Computed values

crystal	space group	case	method	result
rhombohedral MnSiF<sub>6</sub>	R-3, no. 148	-	r²SCAN+U	mean spins with what they induce (Mn) 5 μB
orthorhombic Sr(N<sub>3</sub>)<sub>2</sub>	Fddd, no. 70	at a temperature of 300 K	r2SCAN	isochoric heat capacity 1.89 MJ/(m³ K); cubic forces at classical thermal displacements percent of harmonic 18